Calculated properties

| crystal | space group | method | result |
|---|---|---|---|
| ZrMnRh2 | Fm-3m | r2SCAN meta-GGA | cell volume (Z = 4) 254.2 Å³ |
| ScIn3S6 | P-31m | r2SCAN+rVV10 | cell volume 218.3 Å³; number of formula units Z 1; volume per atom 21.83 Å³ |
| WP | P-6m2 | PET-OMAD-S (machine-learned potential) | cell volume (2 atoms) 28.49 Å³ |
| BaSrTi2O6 | Cm | DFT (PBE) | cell volume (20 atoms) 257.6 Å³; volume per atom 12.88 Å³ |